Computed values

crystal	space group	functional	result
La₆Bi₃AsTe₂	C2/m	r2SCAN+rVV10	nearest neighbours (La–As) 3.10 Å; nearest neighbours (La–Bi) 3.22 Å; nearest neighbours (La–Te) 3.26 Å
NaLiCe2Br8	P2/m	r2SCAN+U	nearest neighbours (Li–Br) 2.77 Å; nearest neighbours (Ce–Br) 2.87 Å; nearest neighbours (Na–Br) 2.97 Å
RbYCoCl₆	C2	r2SCAN+U+rVV10	nearest neighbours (Co–Cl) 2.46 Å; nearest neighbours (Y–Cl) 2.63 Å; nearest neighbours (Rb–Cl) 3.23 Å
BaIr₃Si₂	P6/mmm	DFT-r2SCAN	nearest neighbours (Ir–Si) 2.45 Å; nearest neighbours (Ba–Si) 3.36 Å
AgMoO₃F	P2₁/m	DFT-r2SCAN	nearest neighbours (Mo–O) 1.69 Å; nearest neighbours (Mo–F) 2.05 Å; nearest neighbours (Ag–O) 2.34 Å
Al₁₀Si₂O₁₉	Pm	DFT-r2SCAN	nearest neighbours (Si–O) 1.56 Å; nearest neighbours (Al–O) 1.70 Å
PdAg₄Au₅	P4/mmm	DFT-r2SCAN	nearest neighbours (Pd–Au) 2.82 Å; nearest neighbours (Ag–Au) 2.89 Å; nearest neighbours (Ag–Ag) 2.90 Å; nearest neighbours (Au–Au) 2.90 Å
Sc₂Rh₃Sn	P3̄m1	DFT-r2SCAN	nearest neighbours (Sc–Rh) 2.75 Å; nearest neighbours (Rh–Sn) 2.76 Å
V₅NiPd₄	P4/mmm	DFT-r2SCAN	nearest neighbours (V–Ni) 2.55 Å; nearest neighbours (Pd–Pd) 2.69 Å; nearest neighbours (V–V) 2.69 Å
zeta′-Ag₂Ga	-	DFT-r2SCAN	nearest neighbours (Ag–Ga) 2.71 Å
La₂CoNi₃	R3̄m	DFT-r2SCAN	nearest neighbours (Ni–Ni) 2.58 Å; nearest neighbours (Co–Ni) 2.59 Å; nearest neighbours (La–Co) 3.03 Å
Sc6Au5	Immm	DFT-r2SCAN	nearest neighbours (Sc–Au) 2.85 Å
NiIr3	C2/m	DFT-r2SCAN	nearest neighbours (Ir–Ir) 2.64 Å; nearest neighbours (Ni–Ir) 2.65 Å
CdInCrO₄	Imma	r2SCAN+U	nearest neighbours (Cr–O) 2.01 Å; nearest neighbours (In–O) 2.15 Å; nearest neighbours (Cd–O) 2.16 Å
AlRu2O6	P321	DFT-r2SCAN	nearest neighbours (Al–O) 1.87 Å; nearest neighbours (Ru–O) 1.96 Å
Ag5Al6	Cm	DFT-r2SCAN	nearest neighbours (Ag–Al) 2.73 Å; nearest neighbours (Al–Al) 2.74 Å
Zr₃Cu₃C	Fd3̄m	DFT-r2SCAN	nearest neighbours (Zr–C) 2.27 Å; nearest neighbours (Cu–Cu) 2.56 Å
SrRhIrGe₂	I4̄m2	DFT-r2SCAN	nearest neighbours (Ir–Ge) 2.45 Å; nearest neighbours (Rh–Ge) 2.45 Å; nearest neighbours (Sr–Ge) 3.29 Å
Rb₂CuCl₄·2H₂O	P4₂/mnm	DFT-r2SCAN	nearest neighbours (O–H) 0.98 Å; nearest neighbours (Cu–O) 1.96 Å; nearest neighbours (H–Cl) 2.13 Å; nearest neighbours (Cu–Cl) 2.26 Å; nearest neighbours (Rb–Cl) 3.38 Å
PtAsP	P2₁3	DFT-r2SCAN	nearest neighbours (As–P) 2.30 Å; nearest neighbours (Pt–P) 2.41 Å
MgIn	R3̄m	DFT-r2SCAN	nearest neighbours (Mg–In) 3.07 Å
Sc₄SnGe₂	I4̄2d	DFT-r2SCAN	nearest neighbours (Sc–Ge) 2.73 Å; nearest neighbours (Sc–Sn) 2.87 Å
CuSeO3	P21/m	r2SCAN+U+rVV10	nearest neighbours (Se–O) 1.70 Å; nearest neighbours (Cu–O) 1.93 Å
Ni13Zn3	Amm2	DFT-r2SCAN	nearest neighbours (Ni–Ni) 2.43 Å; nearest neighbours (Ni–Zn) 2.45 Å